Calculated properties

crystal & symmetry & theory & result \\
\hline
Al₃Co₂ & P-3m1 & PBEsol+DMFT & electronic heat capacity coefficient γ 13.350 mJ/(mol K²) \\
orthorhombic GeNi & Pnma & PBEsol+DMFT & electronic heat capacity coefficient γ 1.436 mJ/(mol K²) \\
BaGa₂Mg₆ & P4/mmm & r²SCAN & energy above hull 15 meV/atom; cohesive energy 2.22 eV/atom; states at Fermi level 0.37 per eV per atom; unenhanced Sommerfeld coefficient 7.92 mJ/(mol K²); density 3.20 g/cm³ \\
ordered In₀.₅Al₀.₅Sn & P4/mmm & r²SCAN & energy above hull 199 meV/atom; cohesive energy 2.93 eV/atom; states at Fermi level 0.43 per eV per atom; unenhanced Sommerfeld coefficient 2.04 mJ/(mol K²); density 6.41 g/cm³; formation energy with spin-orbit coupling 0.203 eV/atom \\